crystal  symmetry  functional  HSE06+SOC band gap [eV]  E_inv (HSE06, negative for inverted bands) [eV]
Ga2MgAs2Te2S2  R-3m  HSE06 with spin-orbit coupling  0.10  0.11